r2SCAN meta-GGA run on PtFe4Hf (space group F-43m) finished: cell volume V = 326.9 Å³, number of formula units Z = 4
DFT (PBEsol) run on Cs4STe (space group R-3m) finished: volume of the unit cell (hexagonal axes) = 893.9 Å³, number of atoms in the cell = 18, volume per atom = 49.66 Å³
r2SCAN meta-GGA run on ordered Mg0.75Zn0.25Te (space group P-43m) finished: unit cell volume = 259.3 Å³, number of atoms in the cell = 8
DFT (PBEsol) run on Ni3V (space group P63/mmc) finished: volume of the unit cell = 86.19 Å³, number of atoms in the cell = 8
r2SCAN meta-GGA run on Al2GaIn3Sb5P (space group Cm) finished: volume of the conventional unit cell (24 atoms) = 730.3 Å³
DFT (PBEsol) run on MgZnLa2In2 (space group C2/m) (remark: doubtful: it relaxed to a cell whose proportions differ from the given one's by over 8%) finished: cell volume V = 317.9 Å³, number of formula units Z = 2
r2SCAN+rVV10 run on Br3Cl2F3 (space group P1) finished: unit cell volume = 182.8 Å³, number of atoms in the cell = 8, volume per atom = 22.85 Å³
PET-OMat-S+D3(BJ) (machine-learned potential) run on AlGa2Te3 (space group C2/m) finished: cell volume = 719.9 Å³, number of atoms in the cell = 24, volume per atom = 30.00 Å³
DFT (PBEsol) run on defect stannite Ga2ZnSe4 finished: unit cell volume = 327.1 Å³, number of atoms in the cell = 14
r2SCAN meta-GGA run on AuCuSr4 (space group P4/mmm) finished: unit-cell volume = 220.5 Å³, number of formula units Z = 1
r2SCAN+U run on TlCuO (space group R-3c) finished: volume of the unit cell (hexagonal axes) = 4257 Å³, number of formula units Z = 72
r2SCAN+rVV10 run on RuBaSb2 (space group Cmcm) finished: unit-cell volume (Z = 4) = 433.3 Å³